Simulation summary

- TiZn2Ge (titanium zinc germanide) [P4/mmm, #123]: DFT (r2SCAN) modulus of elasticity in shear 70.2 GPa, tensile modulus 176 GPa, Poisson ratio (ν) 0.25, mass density 7.10 g/cm3, bulk modulus 117 GPa, A^U 0.03
- Nb2Ir2In intermetallic [P4/mbm, #127]: DFT (r2SCAN) unsigned quadrupole coupling constant (QCC) of In 33.7 MHz, highest-frequency In NQR line 5.62 MHz
- NaLi2N9 [C2/m]: optPBE-vdW formation energy from the elements -0.21 eV atom⁻¹
- rock-salt indium arsenide(110) slab [Fm-3m, #225], 16.0 Å thick layer: DFT-PBEsol specific surface energy 0.64 J/m^2 [lab value: InAs (F-43m): surface energy 0.43 J/m² (single crystal, (110) face, indentation)]
- Ca3U2PuN6 (calcium uranium plutonium nitride) [C2/m, #12]: hybrid DFT (HSE06) calculated band gap in one spin channel 2.66 eV
- zinc-blende gallium nitride: DFT (r2SCAN) (remark: signs depend on the cell's orientation) SHG coefficient d14 5.09 pm/V
- CdCu2Se2SiTe2 [C2, #5]: hybrid DFT (HSE06) calculated bandgap 1.36 eV
- As2I3PSr6 [C2/m, #12]: r2SCAN+rVV10 formation energy from the elements -1.70 eV atom⁻¹
- HfIrPdAl intermetallic [F-43m, #216]: DFT (r2SCAN) average volume per atom 15.9 A^3/atom
- Ti5Te4 on c-BN (001): DFT (r2SCAN) interface energy per unit area 3.29 J/m^2
- Rb3BaMg2F9 (rubidium barium magnesium fluoride) [P-3m1, #164]: DFT (r2SCAN) E above hull 60 meV per atom, cohesive energy Ec 4.57 eV atom⁻¹, mass density 4.09 g/cm3
- NaLiZn2Br6 (sodium lithium zinc bromide) [C2/c, #15]: r2SCAN+rVV10 dNN(Zn–Br) 2.36 Å, dNN(Li–Br) 2.63 Å, dNN(Na–Br) 2.86 Å
- Ba2IrBiN (barium iridium bismuth nitride) [P4/mmm, #123], Sb_{Ir} defect, 1 out of 6: DFT (r2SCAN) density of states N(E) averaged over approximately EF ± 0.4 eV 0.379 states/eV per atom
- Nb3Ru3Ir2 intermetallic [Pmmm, #47]: DFT (r2SCAN) unscreened free-carrier plasma energy ħω_p 5.07 eV, minimum unscreened plasma energy over polarizations 4.22 eV, energy of the lowest plasmon mode 12.70 eV, percentage of solar radiation absorbed by an opaque slab 36 %, visible transmittance T_vis at a film thickness of 10 nm 12 %, spectral extent of optical hyperbolicity 0.00 eV
- K2PaSe3 (potassium protactinium selenide) [C2/m, #12], absolute temperature 300 K: r2SCAN+rVV10 lattice thermal conductivity κL 1.9 W m-1 K-1, isotopically pure lattice thermal conductivity 1.9 W m-1 K-1, lattice contribution to the thermal conductivity with 100 nm grains 1.4 W m-1 K-1, lattice component of thermal diffusivity 1.5 mm²/s, isochoric volumetric heat capacity 1.29 MJ/(m³ K), heat-capacity-weighted anharmonic linewidth-to-frequency ratio in percent 1.7
- Y5Rh2O12 (yttrium rhodium oxide) [C2/m, #12], (100) face, terminated by 2 Y, with 2 O beneath: DFT (r2SCAN) Y surface-atom displacement along the outward normal, referenced to the slab center -0.30 Å
- B3 beryllium telluride: OFR2 C33 97.9 GPa, C44 49.4 GPa, C66 49.4 GPa
- LiPaMoO4 [C2/m]: r2SCAN+U shifted to the HSE06 gap refractive index n for 589 nm light polarised almost normal to the a–b plane 2.42, principal refractive index at 589 nm (5° from a) 2.86, index of refraction for b-polarized light (589 nm) 2.94
- Ba5RhAu2 [C2/c]: DFT (r2SCAN) dNN(Ba–Rh) 3.02 Å, dNN(Ba–Au) 3.29 Å
- CaSnTe2 [P4/mmm]: r2SCAN+rVV10 formation energy from the elements -1.09 eV atom⁻¹
- B19 IrW, (100) biaxial strain, ε = +0.75%: DFT-PBEsol frequency of the lowest Γ-point optical mode (negative values denote imaginary frequencies) 101.8 cm⁻¹
- KTaSe3 [P63mc]: r2SCAN+rVV10 lightness (L*) 70, color coordinate a* -6, b* value 12, chroma (C*ab) 14
- VMnP [Pnma]: DFT (r2SCAN) (remark: metallic, and in good metals electrons carry most of the heat) ratio of bulk modulus to shear modulus 1.56, longitudinal speed of sound 7.25 km s⁻¹, transverse sound velocity 4.26 km s⁻¹, Debye sound velocity vD 4.72 km s⁻¹, Debye temperature θD 615 K, minimum lattice thermal conductivity 1.7 W m-1 K-1
- SrRh3B2 [P6/mmm]: DFT (r2SCAN) average volume per atom 13.5 A^3/atom